Simulation summary

compound  symmetry  case  method  remark  lattice thermal conductivity within one 100 nm grain (a) [W/(m K)]  lattice thermal conductivity within one 100 nm grain (b) [W/(m K)]  lattice thermal conductivity within one 100 nm grain (c) [W/(m K)]
monoclinic Ca2LaTaO6  Pc  evaluated at temperature T = 300 K  r2SCAN  -  1.5  1.4  1.5
orthorhombic Mn2TiS4  Imma  evaluated at temperature T = 300 K  r2SCAN  metallic, and in good metals electrons carry most of the heat; the lattice part leaves out scattering by electrons, so may be too high  2.2  1.8  1.8
wurtzite BN  -  evaluated at temperature T = 300 K  r2SCAN  -  190  190  180
tetragonal BaSr2GaO4F  I4/mcm  evaluated at temperature T = 300 K  r2SCAN  -  2.2  2.2  2.3
monoclinic KBaB5O9  P21/c  evaluated at temperature T = 600 K  r2SCAN  -  1.6  1.0  0.76
rhombohedral Mg3IrO6  R-3  evaluated at temperature T = 300 K  r2SCAN  -  3.9  3.9  3.5
monoclinic SrNb2O6  -  evaluated at temperature T = 300 K  r2SCAN  -  4.1  2.7  2.7
hexagonal SrSb  P-62m  evaluated at temperature T = 300 K  r2SCAN+rVV10  -  1.8  1.8  2.2
tetragonal BeCdSn2As4  I-4  evaluated at temperature T = 300 K  r2SCAN+rVV10  -  5.3  5.3  3.9
monoclinic BiAlS3  P21/c  evaluated at temperature T = 600 K  r2SCAN+rVV10  -  0.78  1.1  0.57
monoclinic BaNi2S4  P21/m  evaluated at temperature T = 300 K  r2SCAN  -  3.4  4.6  1.9
tetragonal KLiTe  P4/nmm  evaluated at temperature T = 300 K  r2SCAN+rVV10  -  2.6  2.6  1.3
orthorhombic Li2PdO2  Immm  evaluated at temperature T = 600 K  r2SCAN  -  12  4.0  4.3
Sr3Ga3NbSi2O14  P321  at 300 K  r2SCAN  -  1.4  1.4  2.1
Cu2CdGeSeS3  Cm  at 300 K  r2SCAN  -  2.1  2.1  1.7
tetragonal PrVO4  I41/amd  evaluated at temperature T = 300 K  r2SCAN  -  5.5  5.5  7.3
VSe4  C2/c  at 300 K  r2SCAN+rVV10  -  4.2  0.53  0.80
monoclinic InGa2N3  Cc  evaluated at temperature T = 300 K  r2SCAN  -  22  19  23
rhombohedral La3YS6  R-3  evaluated at temperature T = 600 K  r2SCAN+rVV10  -  1.4  1.4  1.2
CdCl2-type CoCl2  R-3m  at 300 K  r2SCAN+U+rVV10  -  6.2  6.2  0.81
tetragonal PrOBr  P4/nmm  evaluated at temperature T = 300 K  r2SCAN+rVV10  -  6.2  6.2  1.7
tetragonal ZnRuSbO6  P42nm  evaluated at temperature T = 600 K  r2SCAN  -  4.7  4.7  4.8
rhombohedral CdGa4As4S  R3m  evaluated at temperature T = 300 K  r2SCAN  -  9.9  9.9  2.9
rhombohedral Y3In3ZrTe8  R-3m  evaluated at temperature T = 300 K  r2SCAN+rVV10  metallic, and in good metals electrons carry most of the heat; the lattice part leaves out scattering by electrons, so may be too high  1.1  1.1  0.65
rhombohedral Sr3MgPdO6  R-3c  evaluated at temperature T = 600 K  r2SCAN  -  2.1  2.1  3.0
defect chalcopyrite ZnGa2Te4  I-4  evaluated at temperature T = 600 K  r2SCAN+rVV10  -  1.7  1.7  1.9
rhombohedral ZnIn4P4S  R3m  evaluated at temperature T = 300 K  r2SCAN+rVV10  -  5.7  5.7  3.6
trigonal BaRhIrO6  P312  evaluated at temperature T = 300 K  r2SCAN  -  4.5  4.5  1.6
rhombohedral CaAl2As2O7  R32  evaluated at temperature T = 600 K  r2SCAN  -  2.7  2.7  2.1
monoclinic Zn3Se2S  Cc  evaluated at temperature T = 600 K  r2SCAN  -  3.6  3.3  3.5
tetragonal AgCuIn2S4  I-42m  evaluated at temperature T = 300 K  r2SCAN  -  1.9  1.9  1.2
tetragonal Ca2Mg2As2O  I4/mmm  evaluated at temperature T = 300 K  r2SCAN  -  6.9  6.9  3.1